Computed values

Crystal	Space group	Theory	Result
intermetallic Ni3AuGa2	P4/mmm	r²SCAN	unit-cell volume (6 atoms) 75.42 Å³
Hf2N2S	P-3m1	r²SCAN	volume of the conventional unit cell 70.63 Å³; number of atoms in the cell 5; volume per atom 14.13 Å³